Computed values

[r2SCAN0] chalcopyrite AgGaSe2: unit cell volume (Z = 4) = 394.6 Å³
[GFN1-xTB (tight binding)] TaW2ZrSe5S3 (Pm) (remark: doubtful: it relaxed to a cell whose proportions differ from the given one's by over 8%): unit cell volume = 227.4 Å³, number of formula units Z = 1